Calculated properties

orthorhombic Co3TaB2 (Imma) by r2SCAN => Bader partial charge averaged over Ta sites 1.45 e, Bader partial charge averaged over Co sites -0.18 e, Bader partial charge averaged over B sites -0.46 e
Ba3Y2O6 (I4/mmm), (001) surface, ending in O over Ba, from the bulk band edges by r2SCAN => E_vac − E_CBM 1.3 eV
hexagonal KCdCO3F (P-6c2), electrons by HSE06+SOC => Seebeck coefficient at 600 K and a carrier concentration of 1e+18 cm⁻³ -507 μV/K, Seebeck coefficient at 600 K and a carrier concentration of 1e+19 cm⁻³ -311 μV/K, Seebeck coefficient at 600 K and a carrier concentration of 1e+20 cm⁻³ -135 μV/K
Zn2SnSiN4 (I-4) by r2SCAN => zinc phonon band centre 183 cm-1, tin phonon band centre 195 cm-1, silicon phonon band centre 510 cm-1, nitrogen phonon band centre 587 cm-1
monoclinic HfCs2F4Cl2 (C2/m) by PBEsol => calculated lowest direct band-gap energy E_dir 5.841 eV
Ba3BiP (P21/c) by r2SCAN+rVV10 => ρ 5.37 g cm⁻³, decomposition energy ΔEd (compound minus competing phases) 35 meV per atom, cohesive energy Ec 3.74 eV atom⁻¹
monoclinic NiPd2PtGe4 (Pm) by r2SCAN => near-Fermi-level density of states (DOS, window half-width ≈ 0.2 eV) 0.284 states/eV per atom
HfSiO4 (I41/amd), Ti on Hf's site next to a vacancy of Hf by r2SCAN (remark: Ti_Hf–v_Hf(-4) may not be converged; Ti_Hf–v_Hf(-5) may not be converged) => (-4/-5) level relative to the valence band maximum 5.10 eV
Al0.8125Ga0.1875As/Al0.125Ga0.875As heterostructure grown on GaAs(001) by HSE06+SOC => conduction band lineup (Al0.125Ga0.875As measured from Al0.8125Ga0.1875As) -0.126 eV, valence band lineup (Al0.8125Ga0.1875As measured from Al0.125Ga0.875As) -0.402 eV, calculated bandgap of Al0.8125Ga0.1875As 1.967 eV, calculated bandgap of Al0.125Ga0.875As 1.439 eV
monoclinic Al4MgO7 (C2/c), electrons by HSE06+SOC => peak τ-scaled power factor σS²/τ at 300 K 2.7 ×10¹⁰ W/(m K² s), peak τ-scaled power factor σS²/τ at 600 K 7.4 ×10¹⁰ W/(m K² s), peak τ-scaled power factor σS²/τ at 900 K 13 ×10¹⁰ W/(m K² s)
zircon-type LuPO4 (I4_1/amd) by r2SCAN => lutetium 5d occupation number per atom 1.2, centre of gravity of the occupied Lu 5d states with respect to the top of the valence band -3.49 eV, lutetium 4f occupation number per atom 14, centre of gravity of the occupied Lu 4f states with respect to the top of the valence band -1.52 eV, phosphorus 3p occupation number per atom 1.0, centre of gravity of the occupied P 3p states with respect to the top of the valence band -5.15 eV
ScO2 (C2/m), +3% uniaxial strain along [100], other dimensions held by PBEsol => energy relative to the unstrained structure 9.946 meV per atom, σ (uniaxial, tension positive) 9.979 GPa
monoclinic Zr8C3O2(100) slab (C2/m) by r2SCAN => work function 4.1 eV
K2DyPuO6 (Fm-3m) by r2SCAN => net moment of the non-4f electrons 0.00 μB per formula unit
tetragonal Al2Zr3 (P4/mbm) by r2SCAN => reflectance at 450 nm 43 %, reflectance at 550 nm 42 %, reflectance at 633 nm 44 %, reflectance at 650 nm 45 %
crystalline Al/amorphous HfO2 gate stack, with 2 O/nm² at the interface by r2SCAN with HSE06 band edges (remark: a learned potential made the glass; doubtful) => p-SBH 4.293 eV